Formula & Symmetry & Method & Result \\
\hline
ZnCdMgTe3 & R3m, No. 160 & r²SCAN+rVV10 & cell volume V (hexagonal axes, 18 atoms) 576.0 Å³ \\
AlNi3Te2 & P6_3/mmc, No. 194 & r²SCAN+rVV10 & conventional cell volume 216.5 Å³; number of atoms in the cell 12; volume per atom 18.04 Å³ \\
Mn6ZrGe6 & P6/mmm, No. 191 & r2SCAN & unit cell volume (Z = 1) 183.8 Å³ \\
Ag2Ti & P6/mmm, No. 191 & BEEF-vdW & volume of the conventional unit cell 53.50 Å³; number of atoms in the cell 3 \\